First-principles data

Sc₃SiC (Pm3̄m, no. 221) by SevenNet-l3i5 (machine-learned potential) => unit cell volume 87.67 Å³, number of formula units Z 1, volume per atom 17.53 Å³